Calculated properties

[r2SCAN] ScCo2B2 (Fddd): DOS within ~0.2 eV of EF = 0.507 states/eV per atom
[r2SCAN+SOC] Ba2TeF2 (I4/mmm), holes: maximum S²σ/τ at 300 K for abs(S) ≥ 100 μV/K = 8.0 ×10¹⁰ W/(m K² s)
[r2SCAN+SOC] Ge (Pbcm): valence-band spin splitting = 0.00 meV, valence-band spin-splitting coefficient α = 0.00 eV Å, conduction-band spin splitting Δc = 0.00 meV, linear spin-splitting coefficient of the conduction band = 0.00 eV Å
[BEEF-vdW] Fr2Pd3Te4 (Fmmm), Ba_Fr defect, 1/8 substitution: calculated largest spacing between adjacent energy levels near the Fermi level = 0.502 eV, calculated HOMO-LUMO gap = 0.000 eV
[r2SCAN] Fe14ZnGe (Cmmm): net magnetization = 2.28 Bohr magnetons per atom
[r2SCAN] RbOsO4F (C2/m): atomization energy per atom with SOC = 4.53 eV/atom
[r2SCAN+rVV10] Na2PdBr5 (Cmcm): EFG Vzz (Na) = 0.74 ×10²¹ V/m², asymmetry parameter η of the Na EFG tensor = 0.04, Na quadrupolar coupling magnitude = 1.87 MHz, highest Na NQR frequency = 0.937 MHz
[HSE06] NdPS (Pnma), v_P defect (remark: 4f levels left out): trap level Et − Ev (1+/0) = 0.28 eV, trap depth Ec − Et (1+/0) = 0.49 eV, trap level Et − Ev (0/1-) = 0.35 eV, trap depth Ec − Et (0/1-) = 0.42 eV